Computed values

formula & symmetry & case & functional & result \\
\hline
Ca5Au3 & I4/mcm & neutral Au vacancy, site 8h at 0.37 0.87 0, Au-rich & r²SCAN & unrelaxed formation energy 2.12 eV \\
Hf3Cu4Ga4 & Immm & (015) surface & r²SCAN & work function 4.30 eV \\